Zr₄Pt₂CN (space group P3̄m1, no. 164) by r²SCAN -> volume of the conventional unit cell (Z = 1) 128.9 Å³
BAl₂InSb₂As₂ (space group Amm2, no. 38) by r²SCAN -> volume of the conventional unit cell 394.9 Å³, number of formula units Z 2
HgSn2As2 (space group P-3m1) by r2SCAN+rVV10 -> volume of the conventional unit cell (5 atoms) 146.8 Å³
GaInN₂ (space group P3m1, no. 156) by r²SCAN -> volume of the conventional unit cell 53.80 Å³, number of formula units Z 1
CdIr2Ge2 (space group I4/mmm) by DFT-LDA -> volume of the conventional unit cell 169.0 Å³, number of atoms in the cell 10
Tl₂VF₄ (space group I4/mmm, no. 139) by r2SCAN+U -> volume of the conventional unit cell (Z = 2) 239.8 Å³
Ag₅Au₃ (space group P2/m, no. 10) by N12 -> volume of the conventional unit cell 137.2 Å³, number of formula units Z 1
Zr₅Ru₄Co (space group P4/mmm, no. 123) by r²SCAN -> volume of the conventional unit cell (Z = 1) 170.3 Å³
HfCo₂Ge₂ (space group I4/mmm, no. 139) by r²SCAN -> volume of the conventional unit cell (10 atoms) 141.6 Å³
CsFe₂O₃(OH) (space group P2₁, no. 4) by GGA-PBE -> volume of the conventional unit cell 296.5 Å³, number of atoms in the cell 16, volume per atom 18.53 Å³
Pd₅SnTe₂ (space group I4/mmm, no. 139) by r²SCAN -> volume of the conventional unit cell 327.0 Å³, number of formula units Z 2
ordered Sn₀.₅Ge₀.₅B₃ (space group Imma, no. 74) by HSE -> volume of the conventional unit cell (64 atoms) 730.2 Å³
Zn₄GeSb₃ (space group Pm3̄m, no. 221) by r²SCAN -> volume of the conventional unit cell 170.1 Å³, number of atoms in the cell 8, volume per atom 21.26 Å³
LiZn2BO4 (space group Pmc21) by r²SCAN -> volume of the conventional unit cell 303.4 Å³, number of formula units Z 4, volume per atom 9.480 Å³
NaSbS₂ (space group R3̄m, no. 166) by r²SCAN -> volume of the conventional unit cell (hexagonal axes, Z = 3) 273.8 Å³
NbIr (space group P4/mmm) by GGA-PBEsol -> volume of the conventional unit cell 31.14 Å³, number of formula units Z 1